SCAN+rVV10 gives tetragonal YbPd2Pt (space group No. 123) a cell volume of 63.09 Å³ and a number of atoms in the cell of 4.
rev-vdW-DF2 predicts that trigonal Ta2CTe2 (space group No. 164) has a cell volume of 98.05 Å³, a number of formula units Z of 1 and a volume per atom of 19.61 Å³.
SG4 gives rhombohedral Ca2RuZn3 (space group No. 166) a cell volume (hexagonal axes, Z = 3) of 329.4 Å³ and a volume per atom of 18.30 Å³.
DFT (r2SCAN) gives TiFe2Al (space group Fm-3m) a cell volume (16 atoms) of 194.4 Å³ and a volume per atom of 12.15 Å³.
DFT-PBEsol gives Ca2CdAsBi (space group Cmc21) a cell volume of 541.7 Å³, a number of atoms in the cell of 20 and a volume per atom of 27.08 Å³.
DFT-PBE gives GeBiSbSe4 (space group I-4m2) a cell volume of 386.1 Å³ and a number of atoms in the cell of 14.
hybrid DFT (HSE06) gives β-tellurium trioxide a cell volume (hexagonal axes, 24 atoms) of 276.9 Å³.
r²SCAN+U gives ZnCrP2O7 (space group P21/c) a cell volume (44 atoms) of 506.9 Å³ and a volume per atom of 11.52 Å³.
DFT (r2SCAN) predicts that cubic Ca48Ge7SiO64 (space group No. 225) has a cell volume of 6624 Å³ and a number of formula units Z of 4.
DFT (r2SCAN) gives Cs2ZnSiTe4 (space group I-42m) a cell volume (16 atoms) of 599.5 Å³.
r²SCAN+rVV10 gives rhombohedral lithium metavanadate (LiVO3) (space group No. 161) a cell volume (hexagonal axes) of 279.3 Å³ and a number of atoms in the cell of 30.
r²SCAN-L predicts that tetragonal HfGaAl2 (space group No. 139) has a cell volume (8 atoms) of 135.4 Å³.